formula & symmetry & functional & result \\
\hline
Ir2NiCuAl4 & Cmmm & DFT-PBEsol & unit cell volume 206.4 Å³; number of atoms in the cell 16 \\
tetragonal Al1 K1 O4 Si1 & I-4 & PET-MAD-S 1.6 (machine-learned potential) & unit cell volume 214.2 Å³; number of atoms in the cell 14 \\
tetragonal gallium nitride (GaN) & P42/mnm & GFN1-xTB (tight binding) & unit cell volume (Z = 4) 108.8 Å³ \\
Ca2LaYAl4Si4 & C2/m & DFT-HSE06 & volume of the conventional unit cell (Z = 2) 525.6 Å³ \\
CdHgGe2P3As & P1 & DFT-PBEsol & unit cell volume 182.8 Å³; number of formula units Z 1 \\
orthorhombic Au1 Sn2 & Pbca & DFT-PBE & cell volume V (Z = 8) 611.1 Å³ \\
NaFe3Si2 & Imma & DFT-PBE & volume of the conventional unit cell (Z = 4) 337.7 Å³; volume per atom 14.07 Å³ \\
trigonal Cu1 Ho2 K1 O4 & P-3m1 & DFT-r2SCAN & unit cell volume (8 atoms) 123.1 Å³ \\
rhombohedral Ca1 H6 Rb1 Rh1 & R3m & DFT-r2SCAN & cell volume (hexagonal axes, Z = 3) 398.2 Å³ \\
tetragonal ordered Hf0.8Zr0.2C & I4/mmm & PET-OMat-S (machine-learned potential) & volume of the unit cell 252.7 Å³; number of atoms in the cell 20 \\
β-silver metavanadate & Cm & r2SCAN+rVV10 & cell volume V 488.8 Å³; number of formula units Z 8; volume per atom 12.22 Å³ \\
tetragonal indium nitride (InN) & P42/mnm & GFN1-xTB (tight binding) & unit cell volume (8 atoms) 147.0 Å³; volume per atom 18.38 Å³ \\